Calculated properties

Formula, Method, Remark, Mass density of the insulator [g/cm^3], Insulator ε∞
film of a-Lu0.7Si0.3O1.65 on GaN, r2SCAN meta-GGA, a learned potential made the glass, 7.201, 3.179
film of a-Lu0.6Zr0.4O1.03N0.44 on GaN, r2SCAN meta-GGA, a learned potential made the glass, 7.649, 4.743
film of a-Be0.9Mg0.1O on 4H-SiC, r2SCAN meta-GGA, a learned potential made the glass, 2.426, 2.646
film of a-Al0.5Ge0.5O1.27N0.32 on GaN, r2SCAN meta-GGA, a learned potential made the glass, 3.471, 2.926
amorphous SrZrO3 on 4H-SiC, r2SCAN meta-GGA, a learned potential made the glass, 4.59, 3.54
film of a-Hf0.7La0.3O1.35N0.34 on GaN, r2SCAN meta-GGA, a learned potential made the glass, 8.175, 4.651
film of a-B0.6Lu0.4O1.5 on GaN, r2SCAN meta-GGA, a learned potential made the glass, 5.345, 2.793